Simulation summary

Compound  Symmetry  Case  Theory  Refractive index at 589 nm (for photon energies below the direct gap)  Birefringence Δn at 589 nm for a photon energy below the direct gap
Mo4SiO8  F-43m  gap: own, wavelength: 589, thickness: 500  r2SCAN with independent particles and r2SCANh's gap, at 589 nm  4.04  0.000